DFT results

## Ti2Sb2TeSe (Imm2)
PET-MAD-S 1.6 (machine-learned potential) results
conventional cell volume: 269.8 Å³
number of formula units Z: 2